Calculated properties

r2SCAN+rVV10 gives CsAg2TiCl8 (P-1, no. 2) a largest magnetic moment from the spin density integrated over an atomic sphere of 0.18 μB.
r2SCAN+U gives Ag2NiCl6 (Pnnm) a largest magnetic moment from the spin density integrated over an atomic sphere of 1.66 μB, an average spin splitting in the highest 1 eV of occupied states of 0.043 eV, an average spin splitting within 1 eV above the conduction band minimum of 0.047 eV, a maximum spin polarisation of the current of 6 % and an energy of the most stable non-altermagnetic spin configuration with respect to the most stable altermagnetic one of 4.9 meV per magnetic atom.
r2SCAN+U predicts that O3-KCrO2 has a largest magnetic moment from the spin density integrated over an atomic sphere of 2.49 μB.
DFT (r2SCAN) gives YbBi2O4Cl (P4/mmm, no. 123) a largest magnetic moment from the spin density integrated over an atomic sphere of 0.91 μB.
DFT (r2SCAN) predicts that Sc4Mg3Zn (P4/mmm, no. 123) has a largest magnetic moment from the spin density integrated over an atomic sphere of 0.23 μB.
DFT (r2SCAN) gives CrRh2 (Cmcm, no. 63) a largest magnetic moment from the spin density integrated over an atomic sphere of 2.60 μB.
r2SCAN+U+rVV10 gives CoHPO3·H2O (Pca2_1, no. 29) a largest magnetic moment from the spin density integrated over an atomic sphere of 2.63 μB, an average spin splitting in the highest 1 eV of occupied states of 0.011 eV, an average spin splitting within 1 eV above the conduction band minimum of 0.00 eV and an energy of the most stable non-altermagnetic spin configuration with respect to the most stable altermagnetic one of 0.0 meV per magnetic atom.
DFT (r2SCAN) predicts that CaMn6AlGe5 (Cm, no. 8) has a largest magnetic moment from the spin density integrated over an atomic sphere of 3.48 μB.
r2SCAN+U gives V(BF4)F (C2/c) a largest magnetic moment from the spin density integrated over an atomic sphere of 2.22 μB, an average spin splitting in the highest 1 eV of occupied states of 0.012 eV, an average spin splitting within 1 eV above the conduction band minimum of 0.080 eV and an energy of the most stable non-altermagnetic spin configuration with respect to the most stable altermagnetic one of -0.1 meV per magnetic atom.
r2SCAN+U+rVV10 gives (NH4)2VF5 (Pnma, no. 62) a largest magnetic moment from the spin density integrated over an atomic sphere of 1.52 μB, an average spin splitting in the highest 1 eV of occupied states of 0.000 eV, an average spin splitting within 1 eV above the conduction band minimum of 0.00 eV and an energy of the most stable non-altermagnetic spin configuration with respect to the most stable altermagnetic one of 0.0 meV per magnetic atom.
DFT (r2SCAN) predicts that Ti4RhPd3 (P4/mmm, no. 123) has a largest magnetic moment from the spin density integrated over an atomic sphere of 0.66 μB.
DFT (r2SCAN) predicts that AgRuVO6 (C2/c, no. 15) has a largest magnetic moment from the spin density integrated over an atomic sphere of 1.25 μB.
DFT (r2SCAN) gives Sr2LaCu4O8 (Cmmm) a largest magnetic moment from the spin density integrated over an atomic sphere of 0.48 μB.
r2SCAN+U gives ZnMn2(PO4)2·H2O (P21/c) a largest magnetic moment from the spin density integrated over an atomic sphere of 4.27 μB and an energy of the most stable non-altermagnetic spin configuration with respect to the most stable altermagnetic one of -2.8 meV per magnetic atom.
DFT (r2SCAN) predicts that Ti6NiGa2 (P-62m, no. 189) has a largest magnetic moment from the spin density integrated over an atomic sphere of 0.79 μB.
DFT (r2SCAN) predicts that CeIrIn5 (P4/mmm) has a largest magnetic moment from the spin density integrated over an atomic sphere of 0.95 μB.
DFT (r2SCAN) predicts that K2RhS2 (Immm, no. 71) has a largest magnetic moment from the spin density integrated over an atomic sphere of 0.48 μB.
DFT (r2SCAN) gives Hf3MnRu2 (P4/mmm) a largest magnetic moment from the spin density integrated over an atomic sphere of 2.70 μB.
DFT (r2SCAN) predicts that YCoGeH (P4/nmm) has a largest magnetic moment from the spin density integrated over an atomic sphere of 0.78 μB.
DFT (r2SCAN) gives CuNiSeS (R3m, no. 160) a largest magnetic moment from the spin density integrated over an atomic sphere of 0.88 μB.
DFT (r2SCAN) gives La5Co2Zn (I4/mcm) a largest magnetic moment from the spin density integrated over an atomic sphere of 1.19 μB and an energy of the most stable non-altermagnetic spin configuration with respect to the most stable altermagnetic one of -26 meV per magnetic atom.
r2SCAN+U+rVV10 gives MnAu2Cl8 (C2/c, no. 15) a largest magnetic moment from the spin density integrated over an atomic sphere of 4.49 μB.
DFT (r2SCAN) gives SnV4S8 (F-43m, no. 216) a largest magnetic moment from the spin density integrated over an atomic sphere of 1.45 μB and an energy of the most stable non-altermagnetic spin configuration with respect to the most stable altermagnetic one of -11 meV per magnetic atom.
r2SCAN+U gives Ba2SrPuO6 (P2_1/c, no. 14) a largest magnetic moment from the spin density integrated over an atomic sphere of 2.13 μB and an energy of the most stable non-altermagnetic spin configuration with respect to the most stable altermagnetic one of -1.6 meV per magnetic atom.